{"formula": "MnPdPt2O6", "sg": "#66", "xc": "r²SCAN+U", "magnetic moment [μB per formula unit]": 3.37}
{"formula": "Ag2ZrTeO6", "sg": "R3", "xc": "DFT-HSE06", "net moment [μB/formula unit]": 0.00}
{"formula": "LaTmO3", "sg": "#62", "xc": "DFT-r2SCAN", "remark": "4f moments left out", "magnetic moment per formula unit [μB]": 0.00}
{"formula": "Zn2SnSiN4", "sg": "#31", "xc": "DFT-HSE06", "total spin moment [μB per formula unit]": 0.00}
{"formula": "AgMn2GaSe4", "sg": "I-42m", "xc": "PBE0", "remark": "not the ground state", "total magnetic moment per formula unit [μB]": 10.0}
{"formula": "Pd5GeBi", "sg": "#123", "xc": "DFT-r2SCAN", "magnetic moment [μB/formula unit]": 0.00}
{"formula": "MgHg3S4", "sg": "P-43m", "xc": "DFT-r2SCAN", "total spin moment per formula unit [μB]": 0.00}
{"formula": "CaCu5-type LaCo5", "sg": "P6/mmm", "xc": "DFT-PBEsol", "total spin moment per formula unit [μB]": 6.95}
{"formula": "Zn16Si16Sb31As", "sg": "C2", "xc": "HSEsol", "total spin moment [μB per formula unit]": 0.00}
{"formula": "Cu3Te2", "sg": "#99", "xc": "DFT-r2SCAN", "total magnetic moment per formula unit [μB]": 0.00}
{"formula": "HfFe2Si2", "sg": "Pbcm", "xc": "DFT-r2SCAN", "magnetic moment per formula unit [μB]": 0.00}
{"formula": "gadolinium oxide hydroxide", "sg": "#11", "xc": "DFT-PBE", "magnetic moment per formula unit [μB]": 0.00}
{"formula": "Mn3Ni8Al5", "sg": "Pm-3m", "xc": "DFT-r2SCAN", "magnetic moment per formula unit [μB]": 14.27}
{"formula": "TiSeS", "sg": "R3m", "xc": "r²SCAN+rVV10", "total spin moment [μB per formula unit]": 0.00}
{"formula": "Fe4CoGa", "sg": "P4/mmm", "xc": "DFT-r2SCAN", "total spin moment [μB/formula unit]": 12.2}
{"formula": "NaCaVO4", "sg": "#63", "xc": "PBE+U", "magnetic moment per formula unit [μB]": 0.00}
{"formula": "Bi3NbO7", "sg": "#20", "xc": "r²SCANh", "net magnetisation per formula unit [μ_B]": 0.00}
{"formula": "BaNi2Ge2", "sg": "#139", "xc": "DFT-r2SCAN", "magnetic moment [μB per formula unit]": 0.00}
{"formula": "NiSc2SiO6", "sg": "R-3", "xc": "PBEsol+SOC", "remark": "another spin order may be lower", "magnetic moment [μB/formula unit]": 2.00}
{"formula": "CaCu5-type lanthanum pentanickel", "xc": "PBE+D3", "net magnetic moment [μB per formula unit]": 1.37}
{"formula": "L21 ScCu2Ga", "xc": "DFT-r2SCAN", "magnetic moment per formula unit [μB]": 0.00}
{"formula": "dibismuth triselenide", "sg": "#59", "xc": "r²SCAN+rVV10", "remark": "the magnetic order is undecided", "magnetic moment [μB/formula unit]": 0.16}
{"formula": "K2UTe3O12", "sg": "#166", "xc": "DFT-r2SCAN", "total spin moment [μB/formula unit]": 0.00}
{"formula": "Fe4Al3Si", "sg": "#123", "xc": "DFT-PBEsol", "remark": "the magnetic order is undecided", "net moment [μB/formula unit]": 1.71}